First-principles data

tetragonal MoCr2Ge (space group P42/mmc) by r2SCAN meta-GGA (remark: With all its spins parallel, the crystal lies 179 meV per spin above this order in r2SCAN, which is far less than in the model. So its spins don't follow the model, and none of these values can be relied on) -> Curie Weiss temperature -2500 K
ilmenite-type CoMnO3 by r2SCAN meta-GGA -> Curie Weiss temperature -267 K
PdTcI6 (space group C2/m) by r2SCAN+rVV10 -> Curie Weiss temperature -117 K
cubic La12Co6Ga (space group Im-3) by r2SCAN meta-GGA -> Curie Weiss temperature 203 K